Crystal & Space group & System & Method & Remark & Vacuum work function [eV] \\
\hline
In5Ti2 & - & (100) thin film, approximately 10 Å thick & DFT-PBEsol & doubtful: the cells may be in different spin or electronic states, so their differences needn't come from the stated change & 3.87 \\
Mn5Si3-type Zr5Si3 & P63/mcm & (10-12) surface & DFT-r2SCAN & - & 3.80 \\
Mg2SrY & P4/mmm, tetragonal & (110) surface plane, d_slab = 11.1 Å & r2SCAN+SOC & - & 3.25 \\
Ti2Te & Pnma & (101) surface & DFT-PBEsol & - & 3.49 \\
BPt2Y & P6222, hexagonal & (0001) surface plane, B termination above YPt2 & DFT-r2SCAN & - & 4.53 \\
Cr5S2Se6 & C2/m, monoclinic & (20-1) surface plane & DFT-r2SCAN & - & 5.10 \\
Ca2MgPd2 & Immm, orthorhombic & (013) surface plane & DFT-r2SCAN & - & 3.19 \\
CP2Sc5 & Pbam, orthorhombic & (010) surface plane, Sc termination above P & DFT-r2SCAN & - & 3.52 \\
GeSn & R-3m, rhombohedral & (01-18) surface plane & DFT-r2SCAN & - & 4.46 \\
N4SiTi6 & Cmcm, orthorhombic & (010) surface plane, 2 Ti termination above Si & DFT-r2SCAN & - & 4.01 \\
Hf2OsRu & Fm-3m, cubic & (211) surface plane & r2SCAN+rVV10 & - & 3.67 \\
Co3W & P-6m2, hexagonal & (11-20) surface plane & DFT-r2SCAN & - & 4.20 \\